DFT results

Task: estimate the HSE06 result for NbMnLaSrO6 [#4].
Answer: theoretical minimum vertical gap between the valence and conduction bands 3.33 eV and theoretical fundamental gap including spin–orbit effects 3.33 eV